First-principles data

r²SCAN+rVV10 predicts that AsCrS4 [C2/m, no. 12] has a unit cell volume (Z = 2) of 231.6 Å³.